compound  symmetry  system  experiment  theory  result
orthorhombic CrFe₅Ir₆  Immm  -  -  DFT-r2SCAN  modulus of elasticity in shear 119 GPa; elastic modulus (E) 307 GPa; Poisson ratio (ν) 0.29; theoretical density 15.3 g/cm³; bulk modulus 248 GPa; universal elastic anisotropy index 1.2
Mg6BiSbN  F-43m  +3% biaxial strain in the (001) plane  -  PET-OMat-S (machine-learned potential)  strain energy 4.127 meV per atom; average of the two in-plane principal stresses (tension taken as positive) 1.022 GPa
RaFeTeO6  P312  neutral F interstitial, 27-atom cell  -  DFT-r2SCAN  net μ_spin per cell 7 μB; maximum local spin moment 1.971 μB
CeYbS3  Cmcm  (100) surface, ending in CeYbS3 over CeYbS3  -  DFT-r2SCAN  local magnetic moment of the topmost Ce atoms 0.70 μB; local magnetic moment of the topmost Yb atoms 0.53 μB
monoclinic Ta₂O₅(100)/rhombohedral MgPdF₆(011̄2) heterostructure  -  -  -  r2SCAN+rVV10 with HSE06 band edges  band offset VBM(Ta₂O₅) − VBM(MgPdF₆) 2.11 eV; band offset CBM(Ta₂O₅) − CBM(MgPdF₆) 2.56 eV
FePO4·2H2O  P21/c  -  density 2.74 g/cm³ (phosphosiderite)  r2SCAN+U  energy above the convex hull 0.0 meV per atom; theoretical density 2.73 g/cm³
tetragonal SrMn₂Co₂Al₂Si₂  P4mm  -  -  DFT-r2SCAN  modulus of elasticity in shear 72 GPa; elastic modulus (E) 167 GPa
orthorhombic Sc₃RhZn  Cmcm  -  -  DFT-r2SCAN  ρλ along the worst axis 30.4 ×10⁻¹⁶ Ω m²